DFT (PBEsol) predicts that La2Ni4ZnAl3 [P-4m2] has a formation energy of -0.46 eV per atom.

r2SCAN+rVV10 gives ordered CdBr₀.₅Cl₁.₅ [Pm] a formation energy of -1.33 eV per atom.